Simulation summary

Calculations on (Sn0.76Si0.24)O2 glass with r2SCAN+rVV10 (remark: a learned potential made the glass) yield a vibrational entropy at 300 K of 2.21 k_B per atom and a zero-point energy of 77.1 meV/atom.

With r2SCAN+rVV10, we obtain for silicon boron zinc lanthanum oxide glass (Si0.47B0.25Zn0.16La0.12O1.655) (remark: a learned potential made the glass) a vibrational entropy at 300 K of 2.01 k_B per atom and a zero-point energy of 98.6 meV/atom.

With r2SCAN+rVV10, we obtain for Si-La-O glass (cation ratio Si:La = 81:19) (remark: a learned potential made the glass) a vibrational entropy at 300 K of 1.92 k_B per atom and a zero-point energy of 96.0 meV/atom.

Calculations on amorphous Zr50Nb29Ta21 with r2SCAN (remark: a learned potential made the glass; some cells are partly ordered) yield a vibrational entropy at 300 K of 4.79 k_B per atom and a zero-point energy of 24.1 meV/atom.